Formula, Symmetry, Case, Theory, Remark, Result, measured
Zr2Te3Se, P-3m1, -, r2SCAN+rVV10, -, centre-to-centre layer separation in the crystal 6.69 angstrom; closest interlayer contact distance 3.83 angstrom, -
Sb1.25Bi0.75Se3, Pnma, random solid solution, r2SCAN+rVV10, -, ΔHf -0.34 eV per atom, -
ZrSiO4, I41/amd, La–Al complex (La_Zr–Al_Si), PBE0, the host may rearrange around Al_Si–La_Zr(+1), (+1/-1) transition level above the valence band 1.02 eV, -
cinnabar (HgS), -, "Hg-site As (As_Hg), 16.7% As", HSE06, doubtful, calculated widest DOS gap near the Fermi level EF 0.935 eV, undoped HgS (P3121): band gap 2.1 eV (red form)
MgBr2 on In2Se3-tet, -, -, r2SCAN+rVV10 with HSE06 band edges, this method failed a lab check: barrier for holes, valence-band edge of In2Se3-tet above that of MgBr2 2.54 eV, -
Cu2Sb2Se5, -, nanosheet, r2SCAN+SOC, -, average DOS within approximately ±0.4 eV of the Fermi level 0.542 states/eV per atom, -
m-ZrO2, -, vacancy–Ge complex (V_Zr–Ge_Zr), HSE06, Ge_Zr–v_Zr(-6) may not be converged; v_Zr can rearrange into a lower defect, Eb for Ge_Zr^-2 + V_Zr^-4 → (Ge_Zr–V_Zr)^-6 (> 0 is attractive) -0.72 eV, -
RaPdF4, Cmc21, -, r2SCAN shifted to the HSE06 gap, -, na(589 nm) 1.93; refractive index n along [010] at λ = 589 nm 1.69; RI at 589 nm (along c) 1.73, -